First-principles data

hexagonal MnMoSb2 in P63/m, #176 by r2SCAN+rVV10 → volume 25.9 Å³/atom
CrVO4-type InPO4 in Cmcm, #63, Cl substitutional on O (Cl_{O}), 8f lattice site located at 0, 0.25, 0.06 by r2SCAN with HSE06 band edges → emission width at 300 K (hole capture at charge 0) 0.78 eV
monoclinic SnTi2ZrSe8 in C2/m, #12, two-dimensional structure, 1-layer slab by r2SCAN+D3(BJ) → cleavage energy 0.36 J/m2
orthorhombic YLa2SbO7 in Imma, #74 by r²SCAN → bulk over shear modulus 1.91, longitudinal sound speed 6.54 km/s, transverse sound speed 3.63 km/s, mean sound speed 4.05 km/s, Debye temperature 492 K, minimum lattice thermal conductivity 1.3 W/(m K)
tetragonal AlIr2ScLa in I-4m2, #119 by r²SCAN → mean Bader charge (La) 1.57 e, mean Bader charge (Sc) 1.50 e, mean Bader charge (Ir) -2.36 e, mean Bader charge (Al) 1.65 e
non-crystalline (In2O3)0.471(ZnO)0.529 by r2SCAN with HSE06's shift (remark: a learned potential made the glass) → refractive index at 633 nm 2.164
KMn3 in P63/mmc by r²SCAN → calculated band gap 0.00 eV
orthorhombic FeSi2 by optB86b-vdW → spin moment of Fe 0.00 μB
monoclinic AuPtTeO6 in C2/c, #15 by r2SCAN and HSE06 → strongest infrared line 519 cm-1, strongest infrared line's intensity 1343 km/mol, total infrared intensity 4740 km/mol, highest polar longitudinal frequency 668 cm-1
Sr2RhZn3Sn4 in P-4m2 by r²SCAN → colour CIELAB (L*) 80, colour CIELAB (a*) -6, colour CIELAB (b*) 5, colour CIELAB (C*) 8
Fr2Rb2OAt2 in I4/mmm by r2SCAN+rVV10 shifted to the HSE06 gap → refractive index at long wavelengths 1.82, electronic permittivity 3.32, refractive index at 589 nm 1.90, birefringence at long wavelengths 0.098, birefringence at 589 nm 0.177, onset of direct absorption at 1 per μm 1.98 eV
Ba2B4Se13 in P21/c, O on Se's site, site 4e at 0.09 0.12 0.49, in the growth that favours it most by r2SCAN with HSE06 band edges (remark: further charges may be stable) → formation energy with Fermi level in mid gap 0.98 eV
rhombohedral MnBr2 in R-3m, #166 by r2SCAN+U+rVV10 → Curie Weiss temperature 4.4 K; vs experiment: MnBr2 (P-3m1): Curie-Weiss temperature = -2 K (fit 70-180 K)
tetragonal Bi3LaO6 in I-42m, #121 by r2SCAN+rVV10 → volume 17.7 Å³/atom
LaNi2(110)/rhombohedral InSe(0001) interface, coincidence cell 2 by r2SCAN+rVV10 → shortest distance across 2.29 Å, interface dipole -2.13 eV
rhombohedral BiLa6O12 in R-3, #148 by r2SCAN, with independent particles → film's extinction coefficient k at 248 nm 0.06, film's refractive index n at 248 nm 2.32
monoclinic Np2TlRb3S6 in C2/m, #12 by r2SCAN+rVV10 shifted to the HSE06 gap → calculated onset above band gap 0.20 eV, onset of direct absorption at 10 per μm 3.00 eV, direct absorption at 589 nm 3.9 per μm, efficiency of an ideal solar cell 0.5 μm thick by direct absorption 25.8 %
Cr(110) on Na2O(111) (antifluorite structure) by r2SCAN+rVV10 → spacing 2.99 Å
TiHfZrTaSe8 in Cm, at 1 GPa by r2SCAN+D3(BJ) → density of states within about 0.4 eV of the Fermi level 0.333 states/eV per atom
rhombohedral ScK2RbI6 in R3, #146 by r2SCAN+rVV10 → mean Bader charge (Rb) 0.82 e, mean Bader charge (K) 0.84 e, mean Bader charge (Sc) 1.84 e, mean Bader charge (I) -0.72 e
tetragonal Pd3Sc5 in P4/mmm, #123 by r²SCAN → net moment 0.34 μB/atom
Te in place of Si at the interface of Ti5Si3(10-11) on Si(001), 0.56×10¹⁴ per cm² by r²SCAN (remark: the contact is strongly strained; an idealized interface; this method failed its lab check) → segregation energy (from the interior of Si) -1.42 eV, segregation energy (from the interior of Ti5Si3) -0.21 eV
β-WB in Cmcm by r²SCAN → permittivity at 633 nm (ε1) -8.5, permittivity at 633 nm (ε2) 26
rhombohedral PtCs4P2 in R-3m, #166 by r2SCAN+rVV10 shifted to the HSE06 gap → refractive index at long wavelengths 2.55, electronic permittivity 6.48, birefringence at long wavelengths 0.964, birefringence at 589 nm 1.960, onset of direct absorption at 1 per μm 1.17 eV, calculated onset above band gap 0.18 eV